DFT results

Compound	Space group	System	Theory	Remark	Result
CdZn3Se4	Amm2	Se on Zn's site, site 4e at 0.5 0.25 0.25	r2SCAN+rVV10 with HSE06 band edges	further charges may be stable	photoluminescence linewidth at 300 K for recombination of a valence-band hole with the defect in charge state -2 0.34 eV
BaSr2MgSi2O8	P-3m1, #164	strontium-site lithium (Li_Sr)	r2SCAN with HSE06 band edges	further charges may be stable	emission linewidth at 300 K for electron capture by the 0 charge state 0.73 eV
apatite-type Sr5V3O12F	-	strontium-site lanthanum (La_Sr), 4f site at (1/3, 2/3, 0.0)	r2SCAN with HSE06 band edges	further charges may be stable	photoluminescence linewidth at 300 K for recombination of a valence-band hole with the defect in charge state 0 0.47 eV
ZnO	-	oxygen-site arsenic (As_O)	r2SCAN with HSE06 band edges	further charges may be stable	photoluminescence linewidth at 300 K for recombination of a valence-band hole with the defect in charge state -1 0.44 eV
BaMgTe2O7	Ama2, #40	oxygen-site fluorine (F_O), multiplicity 8, Wyckoff letter c, fractional position 0.01, 0.34, 0.81	r2SCAN with HSE06 band edges	-	photoluminescence linewidth at 300 K for recombination of a valence-band hole with the defect in charge state -1 0.62 eV
Sc2TeO6	P42/mnm, #136	tellurium vacancy defect (v_Te)	r2SCAN with HSE06 band edges	-	emission linewidth at 300 K for electron capture by the -3 charge state 0.80 eV
NaPr(SeO4)2	P-1	O vacancy, site 2i at 0.44 0.41 0.18	r2SCAN with HSE06 band edges	further charges may be stable	emission linewidth at 300 K for electron capture by the +1 charge state 0.68 eV
AgCuCdSiTe4	I-4, #82	silicon-site phosphorus (P_Si)	r2SCAN+rVV10 with HSE06 band edges	-	emission linewidth at 300 K for electron capture by the +1 charge state 0.21 eV
Mg2Zn3SeS4	I-4m2, #119	zinc-site lithium (Li_Zn), site multiplicity 4, Wyckoff letter e, coordinates 0 0 0.41	r2SCAN with HSE06 band edges	-	emission linewidth at 300 K for electron capture by the 0 charge state 0.41 eV
CaGa2S4	Fddd, #70	gallium-on-calcium antisite (Ga_Ca), 8a site at (0.12, 0.12, 0.12)	r2SCAN with HSE06 band edges	-	emission linewidth at 300 K for electron capture by the 0 charge state 0.50 eV
β-Sr2SiO4	-	oxygen-site carbon (C_O), site multiplicity 4, Wyckoff letter e, coordinates 0.35 0.23 0.82	r2SCAN with HSE06 band edges	further charges may be stable	photoluminescence linewidth at 300 K for recombination of a valence-band hole with the defect in charge state -1 0.66 eV
Lu2O2(O2)	C2/m, #12	oxygen-site chlorine (Cl_O), 4i position, fractional coordinates 0.4, 0, 0.55	r2SCAN with HSE06 band edges	-	emission linewidth at 300 K for electron capture by the 0 charge state 0.71 eV
ZnZrNb2O8	P2, #3	zinc-site aluminum (Al_Zn)	r2SCAN with HSE06 band edges	further charges may be stable	photoluminescence linewidth at 300 K for recombination of a valence-band hole with the defect in charge state 0 0.63 eV
Bi2Ti4O11	C2/c	Ti on Bi's site	r2SCAN with HSE06 band edges	further charges may be stable	photoluminescence linewidth at 300 K for recombination of a valence-band hole with the defect in charge state 0 0.62 eV
CaMg3SiN4	I41/a, #88	magnesium-site aluminum (Al_Mg), 16f site at (0.03, 0.09, 0.56)	r2SCAN with HSE06 band edges	-	photoluminescence linewidth at 300 K for recombination of a valence-band hole with the defect in charge state 0 0.63 eV
WSeS	P-3m1, #164	sulfur vacancy defect (v_S), 2d site at (1/3, 2/3, 0.94)	r2SCAN+rVV10 with HSE06 band edges	-	photoluminescence linewidth at 300 K for recombination of a valence-band hole with the defect in charge state -1 0.17 eV